First-principles data

SnSiO4 (C2)
functional: PET-OMat-S (machine-learned potential)
conventional cell volume (24 atoms): 450.0 Å³

intermetallic La2MgIr2 (C2/c)
functional: r²SCAN
conventional cell volume (20 atoms): 467.4 Å³
volume per atom: 23.37 Å³